tetragonal NaTlS2 (space group I4/mcm) was studied in DFT (r2SCAN), where its conventional cell volume (16 atoms) equals 372.3 Å³ and its volume per atom equals 23.27 Å³.
Within rigid-ion Morse (force field), tetragonal Ba2SnTiO6 (space group P4/mmm) is found to have a conventional cell volume (10 atoms) of 134.4 Å³.
Within DFT-PBEsol, orthorhombic MgPt3Sn5 (space group Imm2) is found to have a conventional cell volume (18 atoms) of 390.6 Å³.
Within DFT (r2SCAN), C14 Laves phase LuRe2 is found to have a conventional cell volume (12 atoms) of 214.9 Å³.
rock-salt BaSe was studied in DFT-PBE, where its conventional cell volume equals 295.0 Å³ and its number of formula units Z equals 4.
Within MS1, In4As3Sb (space group P-4m2) is found to have a conventional cell volume of 242.4 Å³, a number of atoms in the cell of 8 and a volume per atom of 30.30 Å³.
monoclinic Sc4S3O3 (space group C2) was studied in PET-OMat-S (machine-learned potential), where its conventional cell volume (Z = 2) equals 348.5 Å³.
orthorhombic Ga8P3As5 (space group Amm2) was studied in DFT (LDA), where its conventional cell volume (32 atoms) equals 679.3 Å³.
Within PBE+D3, hexagonal Ga2SeS (space group P-6m2) is found to have a conventional cell volume of 188.3 Å³ and a number of atoms in the cell of 8.
hexagonal MoVS2Te2 (space group P-6m2) was studied in PBE+D3(BJ), where its conventional cell volume equals 119.9 Å³ and its number of atoms in the cell equals 6.
Within MS2, tetragonal Sr2HFBr2 (space group P-4m2) is found to have a conventional cell volume of 131.1 Å³ and a number of formula units Z of 1.
Within DFT (r2SCAN), orthorhombic Ga3AsS3 (space group Amm2) is found to have a conventional cell volume of 314.6 Å³ and a number of formula units Z of 2.
orthorhombic C2H6Cl5SeTa (space group Cmc21) was studied in rVV10, where its conventional cell volume equals 1019 Å³ and its number of atoms in the cell equals 60.
monoclinic Hf4ZrTiN4 (space group Pm) was studied in PET-MAD-S 1.6 (machine-learned potential), where its conventional cell volume equals 136.0 Å³ and its number of formula units Z equals 1.
Within DFT (r2SCAN), tetragonal HoAs2O4Cl (space group P4/mmm) is found to have a conventional cell volume of 111.4 Å³, a number of atoms in the cell of 8 and a volume per atom of 13.92 Å³.
Y6RuCu5 (space group Cmmm) was studied in DFT (r2SCAN), where its conventional cell volume (Z = 2) equals 493.7 Å³.
Within DFT-PBE, rhombohedral ScAlAs2 (space group R-3m) is found to have a conventional cell volume (hexagonal axes) of 236.3 Å³ and a number of atoms in the cell of 12.
cubic Mn3Pt (space group Pm-3m) was studied in DFT-PBE (remark: not the ground state), where its conventional cell volume equals 48.31 Å³, its number of formula units Z equals 1 and its volume per atom equals 12.08 Å³.
monoclinic Ca2SnTcO6 (space group P21/c) was studied in hybrid DFT (HSE06), where its conventional cell volume equals 238.6 Å³ and its number of formula units Z equals 2.
Within PET-OMAD-S (machine-learned potential), Cs2KRbAg2Sb2 (space group Pm) is found to have a conventional cell volume of 301.3 Å³ and a number of formula units Z of 1.
orthorhombic Li2Mo3Ir15 (space group Cmcm) was studied in DFT-PBEsol, where its conventional cell volume (Z = 4) equals 1110 Å³.
triclinic C6H6Cl2N2O (space group P-1) was studied in HSE06+D3, where its conventional cell volume equals 392.4 Å³, its number of formula units Z equals 2 and its volume per atom equals 11.54 Å³.
Within r2SCAN+D3(BJ)-ATM, calcium ferrite-type SrSc2O4 is found to have a conventional cell volume (Z = 4) of 346.3 Å³.
double perovskite Tb2NiMnO6 was studied in r2SCAN+U, where its conventional cell volume equals 218.0 Å³ and its number of formula units Z equals 2.